| Compound | Space group | Case | Method | Formation energy with Fermi level at valence band top (charge +1) [eV] | Formation energy with Fermi level at valence band top (charge -1) [eV] |
|---|---|---|---|---|---|
| ZnP4 | P41212 | hydrogen interstitial defect, in the growth that favours it most | r²SCAN with HSE06 band edges | 0.51 | 2.70 |